Compound	Symmetry	Method	Conventional cell volume [Å³]	Number of atoms in the cell
Nb₆AlSb (niobium aluminum antimonide)	No. 200	DFT-PBE	144.4	8